1. ThCr2Si2-type As₂BaPd₂: LDA unit cell volume (10 atoms) 200.0 Å³, volume per atom 20.00 Å³